DFT results

crystal & space group & case & functional & remark & result & experimental value \\
\hline
ZnScGaO$_{4}$ & Imma, No. 74 & - & r2SCAN meta-GGA & - & effective hole mass parallel to a 1.2 mₑ; effective mass of holes in the c direction 2.6 mₑ; hole effective mass along b 3.9 mₑ & - \\
HfAuGa & P$\bar{6}$m2, No. 187 & - & r2SCAN meta-GGA & - & density of states at the Fermi energy 0.29 per eV per atom & - \\
Mg2PtCu & P4/mmm & - & r2SCAN meta-GGA & - & heat of formation -0.50 eV/atom & - \\
GeO2 & I-4m2 & - & HSE06 hybrid DFT & - & theoretical minimum direct band gap 5.74 eV; theoretical E$_{g}$ (with SOC) 5.74 eV & GeO2 (rutile, P42/mnm): band gap = 4.6 eV, band gap = 4.68 eV \\
quadruple perovskite NdCu3Fe4O12 & - & 300 K & r2SCAN+U & - & k$_{L}$ (no isotope scattering) 11 W/(m K); C$_{V}$ per unit volume 3.14 MJ/(m³ K); heat-capacity-weighted relative anharmonic linewidth (% of phonon frequency) 1.6; size of cubic forces relative to harmonic forces in per cent for classical thermal motion 14 & - \\
Ga$_{2}$AsBi & I$\bar{4}$2d, No. 122 & - & MACE-MPA-0 (machine-learned potential) & - & VRH shear modulus G 22.59 GPa; Young's modulus (Voigt–Reuss–Hill average) 58.41 GPa; stiffness matrix element C11 67.05 GPa; stiffness matrix element C12 36.88 GPa; stiffness matrix element C13 36.99 GPa; stiffness matrix element C33 67.34 GPa & - \\
Sr$_{5}$N$_{2}$SeS & Cm, No. 8 & - & SG4 & - & theoretical electronic band gap 0.65 eV & - \\
NiGeWO$_{6}$ & P321, No. 150 & - & r2SCAN+U & - & density ρ 7.67 g/cm³; signed distance to the hull of all other phases (positive above) 88 meV/atom & - \\
H-type La$_{2}$Si$_{2}$O$_{7}$ & - & native oxygen interstitial & DD-RSH-CAM & - & (2+/+) CTL above the VBM 1.60 eV; (2+/+) CTL below the CBM 6.96 eV; (+/0) CTL above the VBM 2.59 eV; (+/0) CTL below the CBM 5.96 eV; (0/2-) CTL above the VBM 3.78 eV; (0/2-) CTL below the CBM 4.77 eV & - \\
PdPt$_{2}$Ga$_{2}$ & C2/m, No. 12 & - & r2SCAN meta-GGA & - & abs(C$_{Q}$) for Ga 19.0 MHz; highest Ga NQR frequency 10.5 MHz & - \\
Ba$_{2}$ThCu$_{2}$S$_{5}$ & C2/m, No. 12 & neutral vacant sulfur site (site 3 of 3), 30-site supercell, all Δμ = 0 relative to the elemental phases & r2SCAN meta-GGA & - & formation enthalpy 4.47 eV & - \\
PrFe4Sb12 & Im-3 & - & r2SCAN meta-GGA & 4f moments left out & normalized volume derivative of the magnetic moment, (V/M)(dM/dV) 5.33; bulk modulus 75.9 GPa & - \\
YNi$_{4}$B(10$\bar{1}$1) & P6/mmm, No. 191 & terminated by a half-occupied layer of Y, with Ni beneath & r2SCAN meta-GGA & - & workfunction 3.73 eV & - \\
TlCu2TcCl8 & P-1 & - & r2SCAN+rVV10 & - & minimum Cu–Cl interatomic distance 2.22 Å; minimum Tc–Cl interatomic distance 2.33 Å; minimum Tl–Cl interatomic distance 3.12 Å & - \\
Zr$_{11}$VO$_{24}$ & P1, No. 1 & - & r2SCAN+U & - & VB effective density of states at 300 K 7.9e+20 cm^-3; separation of the two highest valence bands in the VBM spin channel 0.99 eV; separation of the valence-band edges of the two spin channels 1.08 eV & - \\
HfO$_{2}$ & - & diffusion of oxygen-site fluorine via oxygen vacancies, monoclinic, +3 charge state & r2SCAN meta-GGA & The guest and the vacancy have formal charges of one sign, so they may repel, and be kept together only by the definition; this method missed its lab check & migration energy barrier E$_{m}$ within the (1 0 0) plane 1.40 eV & - \\
C16H14K2N6O5 & C2 & - & r2SCAN+rVV10 & - & conduction-band effective mass 5.00 mₑ & - \\
Y$_{2}$MnPt$_{3}$Ge$_{4}$ & P$\bar{4}$m2, No. 115 & - & r2SCAN meta-GGA & - & Fermi-level DOS projected onto Y 4d orbitals (per eV per Y atom) 0.35; Fermi-level DOS projected onto Mn 3d orbitals (per eV per Mn atom) 0.27; Fermi-level DOS projected onto Pt 5d orbitals (per eV per Pt atom) 0.17; Fermi-level DOS projected onto Ge 4s orbitals (per eV per Ge atom) 0.033; Fermi-level DOS projected onto Ge 4p orbitals (per eV per Ge atom) 0.24 & - \\
Rb$_{2}$Cd$_{2}$F$_{4}$BrCl & I4mm, No. 107 & under 0.5 GPa pressure & MACE-MPA-0+D3(BJ) (machine-learned potential) & - & atomic volume 24.0 Å3/atom & - \\
Pb$_{2}$CdSnS$_{4}$ & Pmm2, No. 25 & neutral antisite tin on the lead sublattice (site 1 of 2), 32-site supercell & HSE06 hybrid DFT & - & theoretical ε(lowest unoccupied) − ε(highest occupied) 0.046 eV & - \\
HfF$_{4}$ & C2/c, No. 15 & - & HSE06 hybrid DFT & - & ε$_{inf}$ 2.49; refractive index 1.58; optical birefringence 0.045; optical reflectivity at photon energies below E$_{g}$ 0.050; α$_{el}$ 4.77 Å³ per formula unit & size of the birefringence = 0.04 (at 589 nm) \\
Cr$_{2}$FeAl & Pmmm, No. 47 & -2.4% equibiaxial strain in (001) & DFT (PBEsol) & - & frequency of the lowest Γ-point optical mode (negative values denote imaginary frequencies) 109.0 cm⁻¹ & - \\
LuScN$_{2}$ & P3m1, No. 156 & - & DFT (PBEsol) & - & frequency of the lowest Γ-point optical mode (negative values denote imaginary frequencies) 67.20 cm⁻¹ & - \\
Rb6US6 & R-3 & - & r2SCAN+rVV10 & - & energy above the convex hull 0.0 meV/atom; atomization energy per atom 3.73 eV/atom; density ρ 4.03 g/cm³; spin-orbit-corrected formation energy per atom -1.476 eV/atom & - \\
Mg$_{3}$BN$_{3}$ & P6$_{3}$/mmc, No. 194 & - & diffusion Monte Carlo on cohesion (with LDA's fixed nodes, against r2SCAN+rVV10) & - & diffusion Monte Carlo correction to the cohesive energy -0.15 eV/atom & - \\
YMgPtZn & F$\bar{4}$3m, No. 216 & - & r2SCAN meta-GGA & - & optical dielectric constant (real part, 633 nm) -7.2; imaginary permittivity ε″ at 633 nm 5.2 & - \\
trigonal BaMg$_{2}$P$_{2}$ (0001)/rhombohedral ZnGeO$_{3}$ (0001) & - & - & r2SCAN+rVV10 with HSE06 band edges & - & valence band offset (film relative to the substrate) 3.38 eV; conduction band offset (film relative to the substrate) 0.678 eV & - \\
Cs2Rb2KCuSb2 & R-3m & - & r2SCAN+rVV10 shifted to the HSE06 gap & - & theoretical E$_{onset}$ − E$_{g}$ 0.56 eV; absorption threshold for vertical transitions at α = 10 μm⁻¹ 2.20 eV; direct absorption coefficient at 589 nm 1.2 per μm; theoretical maximum power conversion efficiency of a 0.5 μm thick solar cell from direct absorption 16.3 % & - \\
Mg$_{9}$Zn$_{2}$O$_{10}$(OH)F(0001) & R$\bar{3}$m, No. 166 & against: CdTe & r2SCAN+rVV10 & - & surface semilocal ionization energy 7.26 eV; surface electron affinity at the semilocal level 4.08 eV & - \\
hexagonal Rb$_{3}$Bi & P6$_{3}$/mmc, No. 194 & - & HSE06 + SOC & - & thermopower S (undoped, a direction, 300 K) -51 μV K⁻¹; thermopower S (undoped, a direction, 600 K) -66 μV K⁻¹; thermopower S (undoped, a direction, 900 K) -78 μV K⁻¹; undoped c-axis Seebeck coefficient at 300 K -48 μV K⁻¹; undoped c-axis Seebeck coefficient at 600 K -64 μV K⁻¹; undoped c-axis Seebeck coefficient at 900 K -74 μV K⁻¹ & - \\
La2Ni4CuB4 & C2/m & - & r2SCAN meta-GGA & - & elastic tensor component C$_{44}$ 61.9 GPa; elastic tensor component C$_{55}$ 43.3 GPa; elastic tensor component C$_{66}$ 106 GPa; elastic tensor component C$_{15}$ 16.1 GPa; elastic tensor component C$_{25}$ -3.7 GPa; elastic tensor component C$_{35}$ 2.2 GPa & - \\
Ba3Ga3N5 & P-1 & - & r2SCAN shifted to the HSE06 gap & - & theoretical E$_{onset}$ − E$_{g}$ 0.31 eV; absorption threshold for vertical transitions at α = 10 μm⁻¹ 3.42 eV; direct absorption coefficient at 589 nm 0.00 per μm; theoretical maximum power conversion efficiency of a 0.5 μm thick solar cell from direct absorption 10.0 % & - \\